Computed values

CsZnScF$_6$ in Imma, #74 was studied in r2SCAN meta-GGA, where its hole effective mass along the a axis equals 1.2 m0, its m$_h$* along b equals 29 m0 and its hole effective mass along [001] equals 33 m0.

O$_\text{F}$ in Ba$_2$Ti$_4$O$_9$F$_2$ in C2/m, #12 was studied in r2SCAN with HSE06 band edges (remark: further charges may be stable), where its acceptor ionization energy (0/1-) equals 1.26 eV and its charge-state transition level (0/1-) under the CBM equals 2.85 eV.

SmCuS$_2$ in P2$_1$/c, #14 (T = 300 K) was studied in r2SCAN meta-GGA, where its cubic anharmonic force as a percentage of the harmonic force at classical thermal displacements equals 20, its % of heat-carrying phonon scattering from 4ph processes equals 18 and its percentage contribution of tunneling to thermal conductivity equals 14.

Within DFT (PBEsol), Hf2Pt2ZnHg in C2/m (+0.8% biaxial strain in the (001) plane) (remark: without LO-TO splitting) is found to have a highest Γ-point phonon frequency of 205 cm⁻¹.